With r²SCAN, we obtain for NaFeAlH₆ (No. 149) a total magnetic moment of 0.00 μB per formula unit.

With r2SCAN+U, we obtain for Ni2(PO4)F (I41/amd) a total magnetic moment of 0.00 μB per formula unit.

With r²SCAN, we obtain for Mg₃GaH (No. 221) a total magnetic moment of 0.00 μB per formula unit.

With r²SCAN, we obtain for CuCoMnO₄ (No. 74) a total magnetic moment of 3.00 μB per formula unit.

Calculations on BaLuYTiO₆ (No. 7) with r²SCAN yield a total magnetic moment of 0.00 μB per formula unit.

Calculations on CoScF₆ (No. 5) with r2SCAN+U yield a total magnetic moment of 0.00 μB per formula unit.

With GGA-PBE, we obtain for Ba₄Mo₃O₁₃ (No. 217) a total magnetic moment of 0.00 μB per formula unit.

With PBE+U, we obtain for YAgCoF₆ (No. 150) (remark: another spin order may be lower) a total magnetic moment of 3.00 μB per formula unit.

Calculations on MnCoZn2 (Pmmm) with r²SCAN (remark: another spin order may be lower) yield a total magnetic moment of 4.80 μB per formula unit.

Calculations on Rb₂CoF₄ (No. 139) with r2SCAN+rVV10 yield a total magnetic moment of 0.00 μB per formula unit.

With r2SCAN+rVV10, we obtain for KUBr₆ (No. 12) a total magnetic moment of 0.00 μB per formula unit.

With r²SCAN, we obtain for Ta₃Mn₃C (No. 109) a total magnetic moment of 2.23 μB per formula unit.

With r²SCAN, we obtain for Zr7TaN8 (Fm-3m) a total magnetic moment of 0.00 μB per formula unit.

Calculations on La₃BiO₆ (No. 199) with r²SCAN yield a total magnetic moment of 0.00 μB per formula unit.

Calculations on Zn₆MnO₈ (No. 225) with PBE+U (remark: another spin order may be lower) yield a total magnetic moment of 3.0 μB per formula unit.

With r²SCAN, we obtain for Na₂Au₂Ge (No. 43) a total magnetic moment of 0.00 μB per formula unit.

Calculations on Ca₂Ti₂MnO₈ (No. 12) with HSE (remark: another spin order may be lower) yield a total magnetic moment of 3.00 μB per formula unit.

Calculations on NiAs-type ScTe (P63/mmc) with r²SCAN yield a total magnetic moment of 0.00 μB per formula unit.

With r2SCAN+D4, we obtain for 1T-platinum ditelluride a total magnetic moment of 0.00 μB per formula unit.

With r2SCANh, we obtain for LiAlTiO₄ (No. 95) a total magnetic moment of 0.00 μB per formula unit.

With r2SCAN+rVV10, we obtain for BaCu₄As₂ (No. 166) a total magnetic moment of 0.00 μB per formula unit.

Calculations on Mn₂Sn (No. 62) with r²SCAN yield a total magnetic moment of 0.00 μB per formula unit.

Calculations on NbFeB (No. 189) with r²SCAN yield a total magnetic moment of 0.4 μB per formula unit.

With rVV10, we obtain for iron orthosilicate (No. 62) (remark: in its own antiferromagnetic order) a total magnetic moment of 0.00 μB per formula unit.

With r²SCAN, we obtain for Li₃PtGe (No. 174) a total magnetic moment of 0.00 μB per formula unit.

Calculations on CuFe₂InSe₄ (No. 121) with r²SCAN yield a total magnetic moment of 0.00 μB per formula unit.

With GGA-PBE, we obtain for CrBeB (No. 189) a total magnetic moment of 0.00 μB per formula unit.

With r²SCAN, we obtain for Y2RhSi2 (C2/m) a total magnetic moment of 0.58 μB per formula unit.

Calculations on Ga₄VO₈ (No. 12) with HSE (remark: the magnetic order is undecided) yield a total magnetic moment of 1.00 μB per formula unit.

Calculations on Au₂MnGeSe₄ (No. 121) with r²SCAN (remark: another spin order may be lower) yield a total magnetic moment of 4.98 μB per formula unit.

Calculations on Nb₆AsSeS₆ (No. 6) with r²SCAN yield a total magnetic moment of 0.23 μB per formula unit.

Calculations on La₄In₃Ga (No. 25) with r²SCAN yield a total magnetic moment of 0.55 μB per formula unit.